First-principles data

When V2CuS4 in Imm2 (at 20 GPa) is calculated with PBEsol+DMFT, the γ is 13.944 mJ/(mol K²).